Calculated properties

indium aluminum phosphide (In3AlP4) (P-43m, #215)
functional: r2SCAN meta-GGA
convex hull distance ΔE_hull: 9 meV per atom
cohesion energy: 3.50 eV per atom
density ρ: 4.23 g/cm^3

Pb4I7Br (P3m1, #156)
functional: r2SCAN+rVV10
convex hull distance ΔE_hull: 6 meV per atom
cohesion energy: 2.77 eV per atom
density ρ: 6.01 g/cm^3
E_form (SOC): -0.679 eV per atom

Na2ScCrS4 (P2/m)
functional: r2SCAN meta-GGA
convex hull distance ΔE_hull: 24 meV per atom
cohesion energy: 4.31 eV per atom
density ρ: 2.97 g/cm^3

LiMnF4·H2O (Pnma)
functional: r2SCAN+U
convex hull distance ΔE_hull: 0.0 meV per atom
density ρ: 2.93 g/cm^3